We ran DFT-r2SCAN on CaBi2TeO8 (Cmmm) and found that its E above hull is 109 meV atom⁻¹, its cohesive energy Ec is 4.08 eV atom⁻¹, its Fermi-level density of states is 0.13 per eV per atom, its bare Sommerfeld coefficient is 3.7 mJ/(mol K²), its mass density is 6.94 g/cm3 and its ΔEf with SOC is -1.357 eV atom⁻¹.
We ran DFT-r2SCAN on Ca₂Mo₃As₃ (P6̄m2) and found that its E above hull is 0.0 meV atom⁻¹, its cohesive energy Ec is 4.46 eV atom⁻¹, its Fermi-level density of states is 0.14 per eV per atom, its bare Sommerfeld coefficient is 2.72 mJ/(mol K²) and its mass density is 5.87 g/cm3.